We ran PBEsol+DMFT at 600 K with U = 7 eV, paramagnetic on triclinic NiVO₃ (P1̄) (u: 7.0, double counting: following, kelvin: 600) and found that its largest long-time local moment (z component, paramagnetic DMFT) is 1.8 μB and its max. local √⟨m_z²⟩ (DMFT) is 1.88 μB.
We ran PBEsol+DMFT at 600 K, paramagnetic on PdCrCl6 (P2/c) and found that its largest long-time local moment (z component, paramagnetic DMFT) is 3.0 μB and its PM-phase electronic gap within DMFT is 0.5 eV.
We ran PBEsol+DMFT at 600 K with a fixed double counting, paramagnetic on Li2NiCoO4 (P-1) (double counting: fixed, kelvin: 600) and found that its largest long-time local moment (z component, paramagnetic DMFT) is 1.1 μB and its max. local √⟨m_z²⟩ (DMFT) is 1.43 μB.
When O'3-NaNiO₂ (u: 12.0, double counting: following, kelvin: 600) is calculated with PBEsol+DMFT at 600 K with U = 12 eV, paramagnetic, the largest long-time local moment (z component, paramagnetic DMFT) is 1.0 μB and the max. local √⟨m_z²⟩ (DMFT) is 1.39 μB.
We ran PBEsol+DMFT at 600 K, paramagnetic on monoclinic LiMnRuBr₆ (P2/m) (double counting: following, kelvin: 600) and found that its largest long-time local moment (z component, paramagnetic DMFT) is 4.8 μB and its max. local √⟨m_z²⟩ (DMFT) is 4.85 μB.
We ran PBEsol+DMFT at 600 K, paramagnetic on trigonal Cs₃V₂Br₉ (P3̄m1) (double counting: following, kelvin: 600) and found that its largest long-time local moment (z component, paramagnetic DMFT) is 2.1 μB.
When dolomite-type LuCr(BO₃)₂ (u: 5.8, double counting: following, kelvin: 600) is calculated with PBEsol+DMFT at 600 K with U = 5.8 eV, paramagnetic, the largest long-time local moment (z component, paramagnetic DMFT) is 3.0 μB and the max. local √⟨m_z²⟩ (DMFT) is 3.10 μB.
When tetragonal MnB₂O₄ (I4̄) (double counting: following, kelvin: 600) is calculated with PBEsol+DMFT at 600 K, paramagnetic, the largest long-time local moment (z component, paramagnetic DMFT) is 4.9 μB and the max. local √⟨m_z²⟩ (DMFT) is 4.88 μB.
When monoclinic Li₄NiSbO₆ (C2) (double counting: following, kelvin: 600) is calculated with PBEsol+DMFT at 600 K with no U on the anions, paramagnetic, the largest long-time local moment (z component, paramagnetic DMFT) is 0.9 μB and the max. local √⟨m_z²⟩ (DMFT) is 1.34 μB.